r2SCAN+U run on lithium vanadium oxide (LiVO2) in #12 finished: volume of the unit cell = 71.52 Å³, number of formula units Z = 2
PET-OMat-S (machine-learned potential) run on PtNiCu2Al4 in Pmmm finished: unit cell volume (8 atoms) = 106.8 Å³, volume per atom = 13.35 Å³